Q: What does r²SCAN+rVV10 give for cubic cesium potassium arsenide CsK₂As [Fm3̄m]?
A: The cell volume is 548.0 Å³, the number of atoms in the cell is 16 and the volume per atom is 34.25 Å³.

Q: What does HSE06 hybrid DFT give for monoclinic bismuth indium oxide BiInO₃ [Cm]?
A: The unit cell volume (10 atoms) is 164.2 Å³ and the volume per atom is 16.42 Å³.

Q: What does r²SCAN+rVV10 give for rhombohedral Sn₂GeAs₄ [R3̄]?
A: The cell volume V (hexagonal axes, 84 atoms) is 2027 Å³.

Q: What does DFT (PBE) give for KLi6Sc [R-3m]?
A: The volume of the conventional unit cell (hexagonal axes, 24 atoms) is 649.4 Å³ and the volume per atom is 27.06 Å³.

Task: estimate the AM05 result for Ba2CaSnTe4 [P2/m].
Answer: unit cell volume (Z = 1) 295.7 Å³

Task: estimate the PBE+D3(BJ) result for trigonal gallium aluminum phosphide GaAlP₂ [P3m1].
Answer: unit cell volume 81.35 Å³, number of formula units Z 1 and volume per atom 20.34 Å³

Q: What does DFT (PBEsol) give for orthorhombic intermetallic TiCoNi₂Al₂ [Cmmm]?
A: The unit cell volume (Z = 2) is 144.4 Å³ and the volume per atom is 12.04 Å³.

Q: What does HSE06 hybrid DFT give for SrAuCuSi2 [I-4m2]?
A: The conventional cell volume is 186.8 Å³, the number of formula units Z is 2 and the volume per atom is 18.68 Å³.

Q: What does GFN1-xTB (tight binding) give for hexagonal BAs [P6₃/mmc]?
A: The volume of the unit cell (Z = 2) is 68.37 Å³ and the volume per atom is 17.09 Å³.

Task: estimate the PET-OMAD-S (machine-learned potential) result for Ti2NbVSi8 [C222].
Answer: unit cell volume 326.8 Å³ and number of atoms in the cell 24

Task: estimate the PET-OMat-S (machine-learned potential) result for monoclinic ordered Ge₁.₅Sn₁.₅C [Cm].
Answer: volume of the unit cell (16 atoms) 334.7 Å³

Q: What does DFT (PBEsol) give for rhombohedral Hg₂Zn₂S₃Se [R3m]?
A: The cell volume V (hexagonal axes) is 551.7 Å³ and the number of formula units Z is 3.

Task: estimate the DFT-LDA result for B2 HfRu [Pm-3m].
Answer: volume of the conventional unit cell 32.18 Å³, number of formula units Z 1 and volume per atom 16.09 Å³

Q: What does CHGNet 0.3.0 (machine-learned potential) give for hexagonal ZrO [P-62m]?
A: The conventional cell volume is 80.45 Å³, the number of formula units Z is 3 and the volume per atom is 13.41 Å³.

Task: estimate the rev-vdW-DF2 result for antiperovskite Ca₃SnO [Pm3̄m].
Answer: cell volume (Z = 1) 112.5 Å³

Task: estimate the revTPSS result for vacancy-ordered double perovskite Rb₂TeBr₆.
Answer: unit cell volume 1325 Å³ and number of formula units Z 4

Q: What does LAK give for Cu3SbS4 [I-43m]?
A: The unit-cell volume is 312.3 Å³ and the number of atoms in the cell is 16.

Task: estimate the SevenNet-0 (machine-learned potential) result for hexagonal lanthanum rhodium germanide LaRh₆Ge₄ [P6̄m2].
Answer: unit cell volume (Z = 1) 178.0 Å³

Q: What does PET-OMat-S (machine-learned potential) give for monoclinic Al₂B₄AsP₃Sb₂ [Cm]?
A: The conventional cell volume is 417.6 Å³ and the number of formula units Z is 2.

Q: What does r²SCAN+U give for α-Pb₃V₂O₈ [C2]?
A: The unit-cell volume is 398.1 Å³ and the number of formula units Z is 2.

Task: estimate the DFT (PBEsol) result for rhombohedral ordered AlP₀.₅As₀.₅ [R3m].
Answer: unit-cell volume (hexagonal axes) 259.9 Å³ and number of atoms in the cell 12

Task: estimate the DFT-LDA result for tetragonal intermetallic Hf₃Zn₂Sn [P4/mmm].
Answer: volume of the unit cell (Z = 1) 108.1 Å³

Q: What does r2SCAN meta-GGA give for triclinic Ag₂AlGaSSe₃ [P1]?
A: The unit cell volume (8 atoms) is 190.3 Å³ and the volume per atom is 23.78 Å³.

Q: What does r2SCAN meta-GGA give for ZrFe2P2 [Pnma]?
A: The unit-cell volume is 252.2 Å³, the number of formula units Z is 4 and the volume per atom is 12.61 Å³.

Task: estimate the r²SCAN+rVV10 result for MnIrSb6 [C2/m].
Answer: volume of the conventional unit cell 821.4 Å³ and number of formula units Z 4

Task: estimate the PET-OMat-S (machine-learned potential) result for trigonal intermetallic AgCuAl₃ [P3m1].
Answer: cell volume V 82.83 Å³ and number of atoms in the cell 5

Q: What does r2SCAN meta-GGA give for Pa7Te [Fm-3m]?
A: The volume of the unit cell (Z = 4) is 780.8 Å³ and the volume per atom is 24.40 Å³.

Task: estimate the vdW-DF3-opt2 result for trigonal beryllium rhenium oxide BeRe₂O₈ [P3̄m1].
Answer: cell volume V 153.4 Å³, number of atoms in the cell 11 and volume per atom 13.95 Å³

Task: estimate the r2SCAN meta-GGA result for orthorhombic LaRhGeSi [Cmcm].
Answer: unit cell volume 320.8 Å³, number of formula units Z 4 and volume per atom 20.05 Å³

Task: estimate the PET-OMat-S (machine-learned potential) result for Mg5S4Se [I-4m2].
Answer: volume of the conventional unit cell 476.6 Å³ and number of atoms in the cell 20

Task: estimate the DFT (PBE) result for Nb5Si3 [I4/mcm].
Answer: unit cell volume 519.7 Å³, number of formula units Z 4 and volume per atom 16.24 Å³

Task: estimate the DFT (PBEsol) result for monoclinic lead tin mercury telluride PbSn₂HgTe₄ [P2/m].
Answer: unit cell volume 245.1 Å³ and number of atoms in the cell 8